1. magnesium manganese titanium oxide (MgMn3TiO8) (Cm, monoclinic): r2SCAN+U Curie–Weiss temperature -25 K
2. MnTa2S6 (P-1): r2SCAN+rVV10 Curie–Weiss temperature -69 K
3. AcMo3(BO3)4 (R32): r2SCAN+U Curie–Weiss temperature -79 K
4. cesium lithium iron fluoride (Cs2LiFe3F12) (R-3m, rhombohedral): r2SCAN+U Curie–Weiss temperature -257 K